Simulation summary

Formula & Space group & measured & Functional & E$_{f}$ [eV/atom] \\
\hline
KPaF$_{6}$ & Fm$\bar{3}$m & - & DFT-PBEsol & -3.6 \\
AuCN & R3m & - & DFT-r2SCAN & 0.4 \\
LiBF$_{4}$ & I$\bar{4}$2m & LiBF4 (P3121): formation enthalpy -1838.4 kJ/mol (298 K) & HSEsol & -3.1 \\
Eu$_{2}$GeS$_{4}$ & Ama2 & - & DFT-PBE & -1.4 \\